Computed values

## monoclinic BaYCuTe3 (space group #11)
r²SCAN+rVV10 results
EFG Vzz (Cu): 1.41 ×10²¹ V/m²
asymmetry parameter of the electric field gradient at Cu: 0.22
magnitude of CQ(Cu): 7.51 MHz
highest NQR transition frequency for Cu: 3.78 MHz